[BEEF-vdW] tetragonal Mn6SiGeC2 (space group I-42m) (remark: another spin order may be lower): magnetic moment = 12.04 μB/formula unit
[r2SCAN] rhombohedral Hg3ZnSCl6 (space group R3): magnetic moment = 0.00 μB/formula unit
[r2SCAN] tetragonal Sr3HfMn2O9 (space group P4mm): magnetic moment = 0.00 μB/formula unit
[r2SCAN] KNa3B16P20 (space group P-4m2): magnetic moment = 0.00 μB/formula unit
[r2SCAN] tetragonal Ti5TaPt2 (space group P-4m2): magnetic moment = 0.00 μB/formula unit
[r2SCAN] rhombohedral Ni5Pt3 (space group R-3m): magnetic moment = 4.95 μB/formula unit
[r2SCAN] tetragonal Ti2Sb2O (space group P4/mmm): magnetic moment = 0.00 μB/formula unit
[HSE06] trigonal CoRhAl (space group P3m1) (remark: another spin order may be lower): magnetic moment = 2.56 μB/formula unit
[rVV10] MgFeIr2 (space group Fm-3m): magnetic moment = 4.09 μB/formula unit
[r2SCAN] MnU4N8 (space group I4/mmm): magnetic moment = 1.99 μB/formula unit
[r2SCAN] monoclinic Ba8Bi3SbSe2 (space group C2): magnetic moment = 0.00 μB/formula unit
[r2SCAN] LiLa4CuO8 (space group Cmmm): magnetic moment = 0.00 μB/formula unit